First-principles data

## HoScPd (space group Pnma, no. 62)
r2SCAN results
degree of current spin polarization (negative when minority-spin dominated): 0.00 %
lowest plasma frequency ω$_p$ along any direction: 1.80 eV
highest Drude plasma frequency along any direction: 2.79 eV
resistivity scaling figure of merit ρ$_0$ × λ: 21.9 10⁻¹⁶ Ω m²
ρ × λ (best axis): 15.8 10⁻¹⁶ Ω m²
worst-axis ρλ product: 31.3 10⁻¹⁶ Ω m²